Simulation summary

MgCd7SeTe7 in Pmm2
functional: DFT-PBEsol
unit cell volume: 532.5 Å³
number of formula units Z: 1

ZrSn3Se8 in P-3m1
functional: PET-OMAD-S+D3(BJ) (machine-learned potential)
cell volume: 283.4 Å³
number of formula units Z: 1

beta-FeB in Pnma
functional: DFT (r2SCAN)
cell volume V: 65.04 Å³
number of formula units Z: 4

ZrRhCu in P4/nmm
functional: DFT (r2SCAN)
unit cell volume (Z = 2): 96.54 Å³
volume per atom: 16.09 Å³

SrRu3Ga2 in P6/mmm
functional: AM05
unit-cell volume: 103.7 Å³
number of atoms in the cell: 6

PtPd2Te3Se3 in P3m1
functional: DFT (r2SCAN)
volume of the conventional unit cell: 205.2 Å³
number of atoms in the cell: 9

B2 ScPt in Pm-3m
functional: DFT-PBEsol
unit cell volume (2 atoms): 34.64 Å³

Fe2InP in P21
functional: DFT-PBEsol
cell volume (Z = 2): 108.3 Å³
volume per atom: 13.54 Å³

Cs2CuTaSe4 in Fddd
functional: r2SCAN+rVV10
unit cell volume (Z = 8): 2109 Å³

Ga4AlSb5 in Imm2
functional: DFT (LDA)
cell volume: 558.2 Å³
number of formula units Z: 2

PtAu18Al18S35 in P3m1
functional: B3LYP
unit cell volume: 1472 Å³
number of atoms in the cell: 72

La2InSn3Al4 in Amm2
functional: hybrid DFT (HSE06)
volume of the conventional unit cell (20 atoms): 496.2 Å³
volume per atom: 24.81 Å³

L12 ZrPt3
functional: DFT-PBEsol
cell volume V: 63.63 Å³
number of formula units Z: 1

CsIrO2 in P-3m1
functional: hybrid DFT (HSE06)
unit cell volume: 61.20 Å³
number of formula units Z: 1
volume per atom: 15.30 Å³

In3AlP4 in R3m
functional: MACE-MPA-0 (machine-learned potential)
volume of the conventional unit cell (hexagonal axes): 601.6 Å³
number of atoms in the cell: 24
volume per atom: 25.07 Å³

Y3CoNi2 in P4/mmm
functional: MACE-MPA-0 (machine-learned potential)
unit cell volume: 116.2 Å³
number of atoms in the cell: 6

La3Sn5 in Cmcm
functional: DFT (r2SCAN)
volume of the unit cell (Z = 4): 940.5 Å³

TaCrP in Pnma
functional: DFT (r2SCAN)
unit-cell volume: 161.4 Å³
number of atoms in the cell: 12

PbCdZn6Se8 in P-42m
functional: hybrid DFT (HSE06)
unit-cell volume (Z = 1): 411.3 Å³
volume per atom: 25.71 Å³

Ir3PtGe4 in P4/mmm
functional: DFT-PBEsol
unit-cell volume: 116.9 Å³
number of formula units Z: 1

Cs2Zn3Sn2S8 in C2
functional: DFT (r2SCAN)
unit cell volume (30 atoms): 757.2 Å³

LiZn2GaSe4 in I-42m
functional: r2SCAN+rVV10
unit cell volume: 361.3 Å³
number of formula units Z: 2

NbTa3O8 in Immm
functional: DFT-PBEsol
unit cell volume: 280.3 Å³
number of formula units Z: 2

Rb3Ag2CaBr9 in P-3m1
functional: r2SCAN+rVV10
conventional cell volume: 481.2 Å³
number of formula units Z: 1